{"formula": "FeAs2", "sg": "Pnnm", "case": "at 20 GPa", "xc": "GGA-PBEsol", "min. optical phonon freq. at Γ (imag. as negative) [cm^-1]": 136.9, "isotropic average of the lattice thermal conductivity tensor at 300 K [W m⁻¹ K⁻¹]": 65.99, "directionally averaged lattice thermal conductivity at 300 K without isotope scattering [W m⁻¹ K⁻¹]": 66.47}
{"formula": "cubic TaRuSb", "sg": "F-43m", "xc": "PBEsol, quasi-harmonic to first order", "orientationally averaged linear TEC α at T = 300 K (GGA-PBEsol) [10⁻⁶/K]": 5.7, "mean linear CTE (300–1000 K, PBEsol) [10⁻⁶/K]": 6.0, "mode-averaged Grüneisen parameter at 300 K calculated with the PBEsol functional": 1.62}
{"formula": "trigonal Zr2TaCN2", "sg": "P-3m1", "xc": "PBEsol, Reuss's bound at 300 K", "PBEsol-calculated K_Reuss at 300 K [GPa]": 271}
{"formula": "monoclinic La2Rh2Ga", "sg": "C2/c", "xc": "r²SCAN", "volumetric mass density [g cm⁻³]": 8.34, "decomposition energy ΔE_d (compound minus competing phases) [meV per atom]": 2, "cohesive energy (E_coh) [eV/atom]": 5.17, "DOS at the Fermi level [per eV per atom]": 0.45}
{"formula": "orthorhombic CaZnSi2", "sg": "Cmcm", "xc": "vdW-DF-cx", "volumetric mass density [g cm⁻³]": 3.62, "DOS at the Fermi level [per eV per atom]": 0.26}
{"formula": "tetragonal LaAuSb2", "sg": "P4/nmm", "xc": "PBEsol with the coupling to phonons", "linear specific heat coefficient [mJ/(mol K²)]": 6.63}
{"formula": "cubic perovskite CsCaF3", "sg": "Pm-3m", "xc": "r²SCAN", "volumetric mass density [g cm⁻³]": 4.15, "decomposition energy ΔE_d (compound minus competing phases) [meV per atom]": -11, "cohesive energy (E_coh) [eV/atom]": 4.81}
{"formula": "monoclinic Dy2Sc3S6", "sg": "C2/m", "xc": "r²SCAN", "volume [Å³/atom]": 20.6}
{"formula": "monoclinic NaSrBiO3", "sg": "Cc", "xc": "r²SCAN+rVV10", "volumetric mass density [g cm⁻³]": 6.33, "cohesive energy (E_coh) [eV/atom]": 4.39}
{"formula": "rhombohedral Ca2Ni3Ge2", "sg": "R-3m", "xc": "r²SCAN", "volume [Å³/atom]": 18.5}
{"formula": "monoclinic HgAlF5", "sg": "C2/c", "xc": "r²SCAN", "formation energy per atom [eV/atom]": -2.86}
{"formula": "Pb2LuSbO6", "sg": "C2/m", "xc": "r²SCAN", "net magnetization [Bohr magnetons per atom]": 0.00}
{"formula": "hexagonal KZnAs", "sg": "P63/mmc", "case": "lattice parameters set to KZnSb values", "xc": "GGA-PBEsol", "calculated VBM–CBM gap [eV]": 0.00}
{"formula": "MgAu2O4", "sg": "I41/amd", "xc": "r²SCAN", "volumetric mass density [g cm⁻³]": 7.91, "decomposition energy ΔE_d (compound minus competing phases) [meV per atom]": 69, "cohesive energy (E_coh) [eV/atom]": 3.75}
{"formula": "monoclinic Sr2FeSbO6", "sg": "P21/c", "xc": "GGA-PBE", "volumetric mass density [g cm⁻³]": 5.79, "decomposition energy ΔE_d (compound minus competing phases) [meV per atom]": 12, "cohesive energy (E_coh) [eV/atom]": 5.01}
{"formula": "tetragonal Ni2PdBe2", "sg": "I4/mmm", "xc": "r²SCAN, from the Fermi surface", "average plasma frequency [eV]": 5.71}